{"compound": "Ga–Ge–Sb–Te glass (6 at.% Ga, 13 at.% Ge, 28 at.% Sb and 53 at.% Te)", "method": "r²SCAN+rVV10", "remark": "a learned potential made the glass", "harmonic heat capacity (500 K) [J/(g K)]": 0.214, "harmonic heat capacity (600 K) [J/(g K)]": 0.215}
{"compound": "Fe–B–P glass (70 at.% Fe, 24 at.% B and 6 at.% P)", "method": "DFT-r2SCAN", "remark": "a learned potential made the glass", "harmonic heat capacity (100 K) [J/(g K)]": 0.227, "harmonic heat capacity (150 K) [J/(g K)]": 0.335, "harmonic heat capacity (200 K) [J/(g K)]": 0.404, "harmonic heat capacity (250 K) [J/(g K)]": 0.449, "harmonic heat capacity (300 K) [J/(g K)]": 0.479, "harmonic heat capacity (400 K) [J/(g K)]": 0.515}
{"compound": "amorphous As40Ge25Se35", "method": "r²SCAN+rVV10", "remark": "a learned potential made the glass", "harmonic heat capacity (500 K) [J/(g K)]": 0.322, "harmonic heat capacity (600 K) [J/(g K)]": 0.324}
{"compound": "aluminum lanthanum oxide glass (Al₀.₈La₀.₂O₁.₅)", "method": "r²SCAN+rVV10", "remark": "a learned potential made the glass", "harmonic heat capacity (500 K) [J/(g K)]": 0.723, "harmonic heat capacity (600 K) [J/(g K)]": 0.757}
{"compound": "Si₀.₁₁₇C₀.₈₈₃:H glass (40 at.% H, density 1.927 g/cm³)", "method": "r²SCAN+rVV10", "remark": "a learned potential made the glass", "harmonic heat capacity (500 K) [J/(g K)]": 1.55, "harmonic heat capacity (600 K) [J/(g K)]": 1.75}
{"compound": "SiBAlOx glass (Si:B:Al = 58:32:10)", "method": "r²SCAN+rVV10", "remark": "a learned potential made the glass", "harmonic heat capacity (100 K) [J/(g K)]": 0.288, "harmonic heat capacity (150 K) [J/(g K)]": 0.440, "harmonic heat capacity (200 K) [J/(g K)]": 0.571, "harmonic heat capacity (250 K) [J/(g K)]": 0.683, "harmonic heat capacity (300 K) [J/(g K)]": 0.779, "harmonic heat capacity (400 K) [J/(g K)]": 0.930}
{"compound": "Si-Zr-Al-O-N glass (cation ratio Si:Zr:Al = 72:21:7, N/(N+O) = 0.72)", "method": "r²SCAN+rVV10", "remark": "a learned potential made the glass", "harmonic heat capacity (500 K) [J/(g K)]": 0.781, "harmonic heat capacity (600 K) [J/(g K)]": 0.831}
{"compound": "SiNaPOx glass (Si:Na:P = 64:27:9)", "method": "r²SCAN+rVV10", "remark": "a learned potential made the glass", "harmonic heat capacity (500 K) [J/(g K)]": 0.995, "harmonic heat capacity (600 K) [J/(g K)]": 1.05}
{"compound": "LaHfPbTeOx glass (La:Hf:Pb:Te = 59:31:5:5)", "method": "r²SCAN+rVV10", "remark": "a learned potential made the glass", "harmonic heat capacity (500 K) [J/(g K)]": 0.339, "harmonic heat capacity (600 K) [J/(g K)]": 0.347}
{"compound": "GeSiSe glass (atomic ratio Ge:Si:Se = 50:20:30)", "method": "r²SCAN+rVV10", "remark": "a learned potential made the glass", "harmonic heat capacity (100 K) [J/(g K)]": 0.222, "harmonic heat capacity (150 K) [J/(g K)]": 0.281, "harmonic heat capacity (200 K) [J/(g K)]": 0.315, "harmonic heat capacity (250 K) [J/(g K)]": 0.335, "harmonic heat capacity (300 K) [J/(g K)]": 0.347, "harmonic heat capacity (400 K) [J/(g K)]": 0.361}
{"compound": "Ni–Ti–Al–P glass (44 at.% Ni, 27 at.% Ti, 19 at.% Al and 10 at.% P)", "method": "DFT-r2SCAN", "remark": "a learned potential made the glass; some cells are partly ordered", "harmonic heat capacity (100 K) [J/(g K)]": 0.262, "harmonic heat capacity (150 K) [J/(g K)]": 0.365, "harmonic heat capacity (200 K) [J/(g K)]": 0.423, "harmonic heat capacity (250 K) [J/(g K)]": 0.456, "harmonic heat capacity (300 K) [J/(g K)]": 0.477, "harmonic heat capacity (400 K) [J/(g K)]": 0.499}
{"compound": "Si-Al-O-N glass (cation ratio Si:Al = 78:22, N/(N+O) = 0.21)", "method": "r²SCAN+rVV10", "remark": "a learned potential made the glass", "harmonic heat capacity (100 K) [J/(g K)]": 0.233, "harmonic heat capacity (150 K) [J/(g K)]": 0.390, "harmonic heat capacity (200 K) [J/(g K)]": 0.525, "harmonic heat capacity (250 K) [J/(g K)]": 0.639, "harmonic heat capacity (300 K) [J/(g K)]": 0.735, "harmonic heat capacity (400 K) [J/(g K)]": 0.879}
{"compound": "SiLaNbAlOx glass (Si:La:Nb:Al = 43:24:19:14)", "method": "r²SCAN+rVV10", "remark": "a learned potential made the glass", "harmonic heat capacity (100 K) [J/(g K)]": 0.207, "harmonic heat capacity (150 K) [J/(g K)]": 0.309, "harmonic heat capacity (200 K) [J/(g K)]": 0.390, "harmonic heat capacity (250 K) [J/(g K)]": 0.455, "harmonic heat capacity (300 K) [J/(g K)]": 0.506, "harmonic heat capacity (400 K) [J/(g K)]": 0.579}
{"compound": "amorphous Fe70B22Nb8", "method": "DFT-r2SCAN", "remark": "a learned potential made the glass", "harmonic heat capacity (100 K) [J/(g K)]": 0.221, "harmonic heat capacity (150 K) [J/(g K)]": 0.317, "harmonic heat capacity (200 K) [J/(g K)]": 0.375, "harmonic heat capacity (250 K) [J/(g K)]": 0.412, "harmonic heat capacity (300 K) [J/(g K)]": 0.436, "harmonic heat capacity (400 K) [J/(g K)]": 0.465}
{"compound": "amorphous Si56Al23Mg21 oxide", "method": "r²SCAN+rVV10", "remark": "a learned potential made the glass", "harmonic heat capacity (500 K) [J/(g K)]": 1.00, "harmonic heat capacity (600 K) [J/(g K)]": 1.06}
{"compound": "Sn–Ge–Te glass (12 at.% Sn, 50 at.% Ge and 38 at.% Te)", "method": "r²SCAN+rVV10", "remark": "a learned potential made the glass", "harmonic heat capacity (500 K) [J/(g K)]": 0.248, "harmonic heat capacity (600 K) [J/(g K)]": 0.249}
{"compound": "amorphous Al56Lu33Si11 oxide", "method": "r²SCAN+rVV10", "remark": "a learned potential made the glass", "harmonic heat capacity (500 K) [J/(g K)]": 0.539, "harmonic heat capacity (600 K) [J/(g K)]": 0.564}
{"compound": "Si-Al-Zr-O-N glass (cation ratio Si:Al:Zr = 51:39:10, N/(N+O) = 0.39)", "method": "r²SCAN+rVV10", "remark": "a learned potential made the glass", "harmonic heat capacity (500 K) [J/(g K)]": 0.886, "harmonic heat capacity (600 K) [J/(g K)]": 0.940}
{"compound": "Co–B glass (68 at.% Co and 32 at.% B)", "method": "DFT-r2SCAN", "remark": "a learned potential made the glass", "harmonic heat capacity (500 K) [J/(g K)]": 0.529, "harmonic heat capacity (600 K) [J/(g K)]": 0.541}
{"compound": "amorphous Si67P28K5 oxide", "method": "r²SCAN+rVV10", "remark": "a learned potential made the glass; the cells have voids", "harmonic heat capacity (500 K) [J/(g K)]": 0.955, "harmonic heat capacity (600 K) [J/(g K)]": 1.02}
{"compound": "SiC₉ glass (density 2.062 g/cm³)", "method": "r²SCAN+rVV10", "remark": "a learned potential made the glass", "harmonic heat capacity (100 K) [J/(g K)]": 0.166, "harmonic heat capacity (150 K) [J/(g K)]": 0.320, "harmonic heat capacity (200 K) [J/(g K)]": 0.480, "harmonic heat capacity (250 K) [J/(g K)]": 0.632, "harmonic heat capacity (300 K) [J/(g K)]": 0.772, "harmonic heat capacity (400 K) [J/(g K)]": 1.01}
{"compound": "(Zr₀.₈₉Hf₀.₁₁)O₂ glass", "method": "r²SCAN+rVV10", "remark": "a learned potential made the glass", "harmonic heat capacity (500 K) [J/(g K)]": 0.505, "harmonic heat capacity (600 K) [J/(g K)]": 0.521}
{"compound": "amorphous Si54Ca35La11 oxide", "method": "r²SCAN+rVV10", "remark": "a learned potential made the glass", "harmonic heat capacity (100 K) [J/(g K)]": 0.260, "harmonic heat capacity (150 K) [J/(g K)]": 0.390, "harmonic heat capacity (200 K) [J/(g K)]": 0.490, "harmonic heat capacity (250 K) [J/(g K)]": 0.569, "harmonic heat capacity (300 K) [J/(g K)]": 0.631, "harmonic heat capacity (400 K) [J/(g K)]": 0.721}
{"compound": "SiAlGeOx glass (Si:Al:Ge = 54:28:18)", "method": "r²SCAN+rVV10", "remark": "a learned potential made the glass", "harmonic heat capacity (100 K) [J/(g K)]": 0.252, "harmonic heat capacity (150 K) [J/(g K)]": 0.391, "harmonic heat capacity (200 K) [J/(g K)]": 0.507, "harmonic heat capacity (250 K) [J/(g K)]": 0.602, "harmonic heat capacity (300 K) [J/(g K)]": 0.681, "harmonic heat capacity (400 K) [J/(g K)]": 0.799}
{"compound": "Ga–Se glass (13 at.% Ga and 87 at.% Se)", "method": "r²SCAN+rVV10", "remark": "a learned potential made the glass", "harmonic heat capacity (100 K) [J/(g K)]": 0.229, "harmonic heat capacity (150 K) [J/(g K)]": 0.269, "harmonic heat capacity (200 K) [J/(g K)]": 0.289, "harmonic heat capacity (250 K) [J/(g K)]": 0.300, "harmonic heat capacity (300 K) [J/(g K)]": 0.306, "harmonic heat capacity (400 K) [J/(g K)]": 0.312}
{"compound": "Mo–Ni–Co glass (55 at.% Mo, 34 at.% Ni and 11 at.% Co)", "method": "DFT-r2SCAN", "remark": "a learned potential made the glass; some cells are partly ordered", "harmonic heat capacity (100 K) [J/(g K)]": 0.190, "harmonic heat capacity (150 K) [J/(g K)]": 0.245, "harmonic heat capacity (200 K) [J/(g K)]": 0.272, "harmonic heat capacity (250 K) [J/(g K)]": 0.286, "harmonic heat capacity (300 K) [J/(g K)]": 0.294, "harmonic heat capacity (400 K) [J/(g K)]": 0.303}
{"compound": "amorphous W51B36Zr13", "method": "DFT-r2SCAN", "remark": "a learned potential made the glass", "harmonic heat capacity (500 K) [J/(g K)]": 0.210, "harmonic heat capacity (600 K) [J/(g K)]": 0.215}
{"compound": "LaHfOx glass (La:Hf = 54:46)", "method": "r²SCAN+rVV10", "remark": "a learned potential made the glass", "harmonic heat capacity (100 K) [J/(g K)]": 0.144, "harmonic heat capacity (150 K) [J/(g K)]": 0.204, "harmonic heat capacity (200 K) [J/(g K)]": 0.247, "harmonic heat capacity (250 K) [J/(g K)]": 0.277, "harmonic heat capacity (300 K) [J/(g K)]": 0.299, "harmonic heat capacity (400 K) [J/(g K)]": 0.325}
{"compound": "Ge–Se glass (12 at.% Ge and 88 at.% Se)", "method": "r²SCAN+rVV10", "remark": "a learned potential made the glass", "harmonic heat capacity (100 K) [J/(g K)]": 0.224, "harmonic heat capacity (150 K) [J/(g K)]": 0.265, "harmonic heat capacity (200 K) [J/(g K)]": 0.285, "harmonic heat capacity (250 K) [J/(g K)]": 0.296, "harmonic heat capacity (300 K) [J/(g K)]": 0.303, "harmonic heat capacity (400 K) [J/(g K)]": 0.310}
{"compound": "amorphous Ni59Zr34Cu7", "method": "DFT-r2SCAN", "remark": "a learned potential made the glass", "harmonic heat capacity (500 K) [J/(g K)]": 0.348, "harmonic heat capacity (600 K) [J/(g K)]": 0.351}
{"compound": "Sb–Te–Se–S glass (24 at.% Sb, 26 at.% Te, 22 at.% Se and 28 at.% S)", "method": "r²SCAN+rVV10", "remark": "a learned potential made the glass", "harmonic heat capacity (100 K) [J/(g K)]": 0.203, "harmonic heat capacity (150 K) [J/(g K)]": 0.237, "harmonic heat capacity (200 K) [J/(g K)]": 0.254, "harmonic heat capacity (250 K) [J/(g K)]": 0.262, "harmonic heat capacity (300 K) [J/(g K)]": 0.268, "harmonic heat capacity (400 K) [J/(g K)]": 0.273}
{"compound": "LaSiHfAlOx glass (La:Si:Hf:Al = 62:23:9:6)", "method": "r²SCAN+rVV10", "remark": "a learned potential made the glass", "harmonic heat capacity (100 K) [J/(g K)]": 0.177, "harmonic heat capacity (150 K) [J/(g K)]": 0.250, "harmonic heat capacity (200 K) [J/(g K)]": 0.303, "harmonic heat capacity (250 K) [J/(g K)]": 0.342, "harmonic heat capacity (300 K) [J/(g K)]": 0.371, "harmonic heat capacity (400 K) [J/(g K)]": 0.409}